Calculated properties

- KCa$_2$AcTe$_4$ (P2/m): r2SCAN + spin-orbit coupling spin splitting ΔE$_{VB}$ 0.00 meV, k-linear spin-splitting coefficient of the valence band 0.00 eV Å, spin splitting of the conduction band 0.00 meV, conduction band spin splitting parameter α$_c$ 0.00 eV Å
- C$_2$I$_4$O$_2$Pt$_2$ (C2/c), +0.8% biaxial strain in the (010) plane: r2SCAN+D3(BJ) volume per atom 29.1 Å³ per atom
- SrBiMn$_2$O$_6$ (Cm): hybrid DFT (HSE06) calculated VBM–CBM gap 0.00 eV
- NdFeO3 (Pnma), (001) surface, ending in 2 O over O, from the bulk band edges: hybrid DFT (HSE06) (remark: 4f levels left out) CBM depth below vacuum 2.82 eV
- tetradymite Bi$_2$Te$_2$S: HSE06 + spin-orbit coupling intrinsic conductivity normalised by the relaxation time τ at 300 K 0.032 ×10¹⁸ per Ω m s, intrinsic conductivity normalised by the relaxation time τ at 600 K 0.56 ×10¹⁸ per Ω m s, intrinsic conductivity normalised by the relaxation time τ at 900 K 1.9 ×10¹⁸ per Ω m s
- ordered InTe$_{0.75}$S$_{0.25}$ (Pm): DFT (r2SCAN) (remark: doubtful: it relaxed to a cell whose proportions differ from the given one's by over 8%) compression modulus 21 GPa
- Sr$_2$NpTiO$_6$ (C2/m): r2SCAN+U magnetic moment per atom 0.00 μB/atom
- CrB-type YSi (Cmcm), +1.5% biaxial strain in the (100) plane: MACE-MPA-0 (machine-learned potential) strain energy 4.691 meV/atom, mean biaxial stress (tension positive) 2.265 GPa
- Mg$_3$Rh$_2$PtIn$_3$ (P$\bar{6}$2m): DFT (r2SCAN) spectral width of the hyperbolic regime 0.00 eV, avg. Im ε$_{inter}$ for λ from 800 to 2500 nm 39
- PrOsH5 (Cmcm): r2SCAN shifted to the HSE06 gap (remark: 4f levels left out) calculated absorption threshold measured from the band-gap energy 0.05 eV, direct-transition absorption onset at α = 10 × 10⁴ cm⁻¹ 2.61 eV, absorption coefficient at 589 nm from direct transitions 0.00 per μm, ideal solar cell efficiency for a 0.5 μm thick absorber with direct absorption only 11.5 %
- VSe$_2$Br$_2$ (P$\bar{1}$): r2SCAN+rVV10 magnetic moment per atom 0.00 μB/atom
- KScSeTe (R3m): PET-MAD-S 1.6 (machine-learned potential) volume per atom 29.2 Å³ per atom